{"formula": "Ta4Os4Rh intermetallic", "sg": "P4/mmm", "xc": "GGA-PBE", "volume of the unit cell [Å³]": 288.4, "number of atoms in the cell": 18}